Computed values

compound	symmetry	case	functional	result
FrRbAg2Te2	P-3m1	-	r2SCAN+rVV10	effective mass of conduction electrons within the a–b plane 0.088 m0; me* along c 0.35 m0
Ba3Pd7In2	C2/m	substitutional Tl impurity at the In site (TlIn), site fraction 1/6	GGA-PBEsol	energy of substitution 0.62 eV
ScAl(BO3)2	R-3	-	AFQMC on cohesion (with the RPA's size correction)	AFQMC atomization energy per atom 6.78 eV atom⁻¹; relative correlation contribution to the cohesive energy 28 %
NiSn2Te2F2	P-4m2	-	HSE06 hybrid DFT	computed electronic band gap 0.00 eV